DFT results

At the PET-OMat-S+D3(BJ) (machine-learned potential) level, Al1 As2 In3 P2 (Amm2, No. 38) shows a volume of the unit cell of 407.8 Å³ and a number of formula units Z of 2.
According to r2SCAN, cubic Laves phase EuIr2 has a cell volume V of 442.6 Å³ and a number of formula units Z of 8.
According to PBEsol, barium tin titanium oxide (BaSnTi2O6) (Imm2, No. 44) has a unit cell volume of 254.8 Å³, a number of formula units Z of 2 and a volume per atom of 12.74 Å³.
According to PET-OMat-S (machine-learned potential), TiNbMo2O6 (R3) (remark: doubtful: it relaxed to a cell whose proportions differ from the given one's by over 8%) has a unit cell volume (hexagonal axes) of 353.8 Å³ and a number of formula units Z of 3.
At the r2SCAN level, zinc blende cadmium selenide (F-43m, No. 216) shows a cell volume V (Z = 4) of 231.3 Å³.
According to r2SCAN+rVV10, bismuth cadmium selenide (Bi2CdSe4) (C2/m, No. 12) has a unit cell volume of 768.6 Å³ and a number of formula units Z of 4.
According to r2SCAN, RuSn2 intermetallic (I4/mcm, No. 140) has a volume of the unit cell of 234.9 Å³ and a number of formula units Z of 4.
At the HSE06 level, rubidium zinc antimonide (Rb4Zn9Sb14) (C2/c, No. 15) shows a unit-cell volume of 3272 Å³ and a number of atoms in the cell of 108.